Mg2Pt9Au (P4/mmm) / DFT-r2SCAN / bare plasma frequency ω_pl: 4.91 eV / rms electron group velocity at E_F: 4.07 ×10⁵ m/s / product of resistivity and mean free path: 9.26 ×10⁻¹⁶ Ω m² / lowest free-carrier plasma energy: 4.14 eV / plasma frequency along the direction where it is highest: 5.25 eV / ρλ product along the best axis: 8.20 ×10⁻¹⁶ Ω m²
Ca3Ge2Si2 (C2/m) / DFT-r2SCAN / CIE L*: 70 / color coordinate a*: 3 / yellowness (b*): -6 / CIELAB chroma C*: 6
HfPtNiZn (F-43m), -1% (111) biaxial strain / DFT-HSE06 / wavenumber of the lowest-lying optical phonon at the Brillouin zone centre (negative if imaginary): 96.53 cm-1
SrGa2P2 (R-3m) / DFT-r2SCAN / electron effective mass: 0.36 m_e
hexagonal GaN(10-10) on top of Na2PtO2(011) / r2SCAN+rVV10 / work per unit area to separate the interface into two free surfaces: 1.68 J/m2 / shortest nearest-neighbor distance across the interface: 2.10 Å / dipole potential step across the interface: 3.86 eV
BaFe(BO3)2 (P-1) / r2SCAN+U / AFM ordering temperature (T_N): 78 K / T_MFA: 131 K / Weiss temperature θ_W: -35 K / magnon energy bandwidth: 23 meV / maximum spin wave speed c_max: 7.5 km s⁻¹ / magnon velocity (minimum): 1.4 km s⁻¹
La3IrSb (Pnma) / r2SCAN+rVV10 / net spin magnetic moment including spin–orbit interaction: 0.41 μB per formula unit
La4AlSi3 (Pmm2) / DFT-r2SCAN / net spin moment: 0.01 μB per atom
TlHIBr (Ima2) / TPSS / enthalpy of mixing ΔH_mix from the I4/mcm end members TlHBr2 and TlHI2: -2.458 meV per atom
monoclinic lanthanum borate, T/K = 300 / DFT-r2SCAN / a-axis lattice thermal conductivity of a single 100 nm grain: 2.3 W/mK / κ_L ∥ b (within one 100 nm grain): 2.2 W/mK / grain-interior phonon thermal conductivity parallel to c at 100 nm grain size: 1.4 W/mK
RuPdGa2 (Fm-3m), neutral gallium on the palladium site (Ga_Pd), supercell of 32 atoms / DFT-PBEsol / DOS near E_F (about ±0.4 eV): 0.495 states/eV per atom
Lu2NS (P63/mmc) / r2SCAN with the coupling to phonons / linear specific heat coefficient at the r2SCAN level: 5.16 mJ/(mol K²)
Co2NiGe3 (C2/m) / PET-OMat-S (machine-learned potential) / wavenumber of the lowest-lying optical phonon at the Brillouin zone centre (negative if imaginary): 107.2 cm-1
GaAl3N4 (Pm) / Boltzmann equation in r2SCAN / relative coherence contribution to the lattice thermal conductivity at 300 K (BTE, r2SCAN): 0.00 % / r2SCAN Boltzmann-transport lattice thermal conductivity anisotropy (highest/lowest direction) at 300 K: 1.42 / lattice thermal conductivity along the least conductive direction at 300 K (BTE, r2SCAN): 123.10 W/mK / average phonon linewidth-to-frequency ratio at 300 K from the Boltzmann transport equation with r2SCAN: 0.20 % / average κ_L (r2SCAN, 300 K): 142.9 W/mK
Pb2Cu(BO3)2 (P21/c) / DFT-r2SCAN / shear modulus: 27.1 GPa / modulus of elasticity: 70.6 GPa / ν: 0.30 / D_calc: 7.09 g/cc / hydrostatic bulk modulus: 56.9 GPa / universal elastic anisotropy index: 0.53; vs expt.: density = 7.172 g/cm³ (X-ray density)
PtO2(110)/InGaSb2(001) [zincblende (100)] interface / r2SCAN+rVV10 with HSE06 band edges / CBO (PtO2 relative to InGaSb2): 1.05 eV
Ti2AsTe2 (R-3m) / r2SCAN+rVV10 / volume-normalized absorption cross section of a small nanosphere in water (400–700 nm): 12 μm²/μm³ / volume-normalized absorption cross section of a small nanosphere in water (700–1350 nm): 5.5 μm²/μm³
kesterite copper cadmium germanium selenide / DFT-PBEsol / mean atomic volume: 22.7 Å³ per atom
ThNi2 (P6/mmm), compare: structure / PBEsol against the same structure / ΔE (PBEsol) with respect to the trial's reported lower-lying structure: 41 meV per atom
FrRbTe4 (P4/mmm) / r2SCAN+rVV10 / mean atomic volume: 41.5 Å³ per atom
cubic gallium arsenide, boron-zinc pair (B_Ga–Zn_Ga) / DFT-HSE06 / E_bind for (B_Ga-Zn_Ga)[1-] from B_Ga[0] + Zn_Ga[1-] (positive means attraction): 0.03 eV
Mg14ZnNiO16 (Pmmm) / r2SCAN+U / convex hull distance ΔE_hull: 6 meV per atom / D_calc: 4.02 g/cc
Mn4AsP3 (Pmm2) / DFT-r2SCAN / (ρλ)_max (worst transport axis): 34.2 ×10⁻¹⁶ Ω m²
2H-tungsten ditelluride (P63/mmc), niobium dopant on a tungsten site (Nb_W) / r2SCAN+rVV10 with HSE06 band edges (remark: further charges may be stable) / number of unpaired electrons in the 0 charge state: 1 / number of unpaired electrons in the -1 charge state: 0.00